Crystal & Space group & Method & Complexity factor of the holes in HSE06 & Hole mass in HSE06, in the lightest direction [mₑ] & Hole mass in HSE06, in the heaviest direction [mₑ] & Least vertical distance from the holes' band to the next, near its edge, in HSE06 [eV] & Assured complexity factor of the holes in HSE06 & Assured density-of-states mass of the holes in HSE06 [mₑ] \\
\hline
orthorhombic LiGaSe2 & - & HSE & 0.9 & 0.48 & 1.43 & 0.09 & 0.9 & 0.78 \\
N4 Si1 Sn1 Zn2 & Pmn2_1, No. 31 & HSE & 3.3 & 0.47 & 7.72 & 0.06 & 3.3 & 2.54 \\